Simulation summary

formula & symmetry & theory & bare conduction-electron plasma energy E$_{p}$ [eV] & ħω of the lowest plasmon [eV] & percentage of solar radiation absorbed by an opaque slab [%] & luminous transmittance of a 10 nm thick film [%] & hyperbolic window width [eV] & average interband dielectric loss factor ε″ over the 800–2500 nm band \\
\hline
ordered W$_{0.75}$Mo$_{0.25}$ & Immm & r²SCAN & 7.49 & 10.52 & 37 & 16 & 0.00 & 21 \\